| formula | symmetry | system | method | remark | formation energy with Fermi level in mid gap [eV] |
|---|---|---|---|---|---|
| SrLuCuS3 | No. 63 | Cu antisite on the Lu site, at the defect's most favorable μ limit | r2SCAN with HSE06 band edges | further charges may be stable | 0.89 |
| Sr2Sc2(B2O5)(BO3)2 | No. 2 | Sr-site La, at the defect's most favorable μ limit | r2SCAN with HSE06 band edges | further charges may be stable | -0.21 |
| SrMg2N2 | No. 164 | Sr-site Li, at the defect's most favorable μ limit | r2SCAN with HSE06 band edges | further charges may be stable | 1.34 |
| BaCaMgAsP | No. 36 | P-site C, at the defect's most favorable μ limit | r2SCAN+rVV10 with HSE06 band edges | - | 2.25 |
| hexagonal delafossite YCuO2 | - | Y-site vacancy, at the defect's most favorable μ limit | r2SCAN with HSE06 band edges | further charges may be stable | 1.97 |
| BeZnSi2As4 | No. 82 | Be-site vacancy, at the defect's most favorable μ limit | r2SCAN with HSE06 band edges | - | 1.06 |
| CoP2 | P21/c | Se on P's site, site 4e at 0.34 0.63 0.13, in the growth that favours it most | r2SCAN with HSE06 band edges | - | 0.17 |
| Pb2O3 | No. 148 | O-site Cl, at the chemical potentials of the host's decomposition phases | r2SCAN+rVV10 with HSE06 band edges | further charges may be stable | 1.47 |
| HgInAsSe | No. 160 | interstitial H atom, at the defect's most favorable μ limit | r2SCAN+rVV10 with HSE06 band edges | - | 0.98 |
| Hg2CdZnS4 | No. 121 | Hg antisite on the Cd site, at the defect's most favorable μ limit | r2SCAN with HSE06 band edges | - | 0.06 |
| LiBaAs | No. 187 | Ba-site vacancy, at the defect's most favorable μ limit | r2SCAN+rVV10 with HSE06 band edges | further charges may be stable | 2.43 |
| BaLa2Sc2O7 | No. 136 | La-site Zr, at the defect's most favorable μ limit | r2SCAN with HSE06 band edges | - | -0.26 |
| InF3 | No. 167 | In-site Sn, at the defect's most favorable μ limit | r2SCAN with HSE06 band edges | further charges may be stable | -1.67 |
| Ag2SnSe3 | No. 44 | Se-site N, 2b site (0, 0.5, 0.27), under growth conditions most favorable to the defect | r2SCAN+rVV10 with HSE06 band edges | - | 3.22 |
| Ru2HfSi | No. 225 | interstitial H atom, at the defect's most favorable μ limit | r2SCAN with HSE06 band edges | - | 2.23 |
| Ag3PS4 | No. 31 | Ag-site vacancy, 4b site (0.22, 0.3, 0.45), under growth conditions most favorable to the defect | r2SCAN with HSE06 band edges | - | -0.30 |
| Sr6Sc2Al4O15 | No. 5 | Al-site Mg, Wyckoff 4c, x = 0.19, y = 0.04, z = 0.76, in the chemical potential limit that most favors the defect | r2SCAN with HSE06 band edges | further charges may be stable | -0.04 |
| beta-Zn2P2O7 | C2/m | S on O's site, site 8j at 0.22 0.15 0.22, in the growth that favours it most | r2SCAN with HSE06 band edges | - | 1.36 |
| SbOF3 | No. 2 | interstitial F, at the chemical potentials of the host's decomposition phases | r2SCAN+rVV10 with HSE06 band edges | - | 2.07 |
| beta-GeSe2 | - | Ge-site Sb, crystallographic site 4e at (0.16, 0.5, 0.3), synthesis conditions most favoring the defect | r2SCAN+rVV10 with HSE06 band edges | - | 0.95 |
| Y4GeTe4 | No. 12 | Ge-site N, at the defect's most favorable μ limit | r2SCAN+rVV10 with HSE06 band edges | - | 1.57 |
| Ba4TiSb4 | No. 137 | interstitial Ba, at the defect's most favorable μ limit | r2SCAN+rVV10 with HSE06 band edges | further charges may be stable | 2.85 |
| Rb2PtCl6 | No. 225 | interstitial Cl, at the defect's most favorable μ limit | r2SCAN+rVV10 with HSE06 band edges | - | 2.50 |
| Ca2Zr3O8 | C2/m | Ca vacancy, in the growth that favours it most | r2SCAN with HSE06 band edges | further charges may be stable | 2.22 |
| MgGa4O7 | No. 15 | O-site F, Wyckoff site 8f, x = 0.1, y = 0.24, z = 0.61, optimal growth conditions for forming this defect | r2SCAN with HSE06 band edges | - | -0.23 |
| HfZrO4 | No. 4 | O-site S, Wyckoff site 2a, (x, y, z) = (0.43, 0.14, 0.37), atomic chemical potentials minimizing the defect formation energy | r2SCAN with HSE06 band edges | further charges may be stable | 2.25 |
| LiSi2N3 | No. 36 | Si-site vacancy, at the defect's most favorable μ limit | r2SCAN with HSE06 band edges | - | 5.04 |
| YAl7N8 | Cm | Al on Y's site, in the growth that favours it most | r2SCAN with HSE06 band edges | Its formation energy is below zero at every Fermi level, so either the crystal takes up this defect in bulk, or a competing phase that would limit it isn't listed | -2.54 |
| Ag3In(AsO4)2 | No. 12 | O-site vacancy, Wyckoff position 4i (0.24, 0, 0.1), chemical potentials set by the decomposition products | r2SCAN with HSE06 band edges | further charges may be stable; The perfect crystal gains by a distortion that a defect or a carrier set off in another calculation, so it is probably unstable at 0 K, and these numbers are for the undistorted form | 0.73 |
| BiSnSbO6 | No. 149 | Sb antisite on the Sn site, at the defect's most favorable μ limit | r2SCAN with HSE06 band edges | - | -0.51 |
| LuBi3O6 | R-3 | interstitial Lu, in the growth that favours it most | r2SCAN with HSE06 band edges | further charges may be stable | 2.13 |
| beta-CaB4O7 | - | O-site N, 4b site (0.23, 0.86, 0.66), under growth conditions most favorable to the defect | r2SCAN with HSE06 band edges | further charges may be stable | 0.44 |